Simulation summary

Crystal, Space group, Theory, Remark, Net magnetic moment [μB per formula unit]
TiTaH3, Cmme, r2SCAN, -, 0.00
Na2CuGaF7, Imma, r2SCAN, -, 0.00
AgZr3Se6, P-31m, r2SCAN+rVV10, -, 0.00
B1 CrN, -, r2SCAN, not the ground state, 2.94
Na4Cu3MnO10(O2), P1, r2SCAN, -, 1.93
Ca3Fe12CrTi16O48, P1, r2SCAN+U, the magnetic order is undecided, 44.0
Co2RhPt, P2/m, r2SCAN, -, 5.41
KYbPd2H6, Fm-3m, r2SCAN, -, 0.00
Ba2P2Se6, P21/c, r2SCAN, -, 0.00
CuPt-ordered GaAlAs2, R3m, r2SCANh, -, 0.00
CrPd2, Fmmm, LDA, -, 0.00
VGa12, Im-3, PBEsol, another spin order may be lower, 0.51
InSnTe, R-3m, r2SCAN, -, 0.00
Mg2TiPN4, Fmm2, r2SCAN, -, 0.00
AlMoO5, C2/c, r2SCAN+U, -, 0.00
VMo3S8, P-6m2, rev-vdW-DF2, -, 0.72
RbCdGeAs2, P-1, r2SCAN, -, 0.00
BaSrHf2O6, Imm2, HSE06, -, 0.00
Lu2O2(O2), P-3m1, r2SCAN, -, 0.00
HfTiRe, P4/nmm, r2SCAN, -, 0.00
Cu4Au3Al, P4/mmm, r2SCAN, -, 0.00
ZrGaAl, Cmmm, r2SCAN, -, 0.00
Ru2CrSi, Fm-3m, LDA, -, 0.00
TiTa2AlC2, P63/mmc, r2SCAN, -, 0.00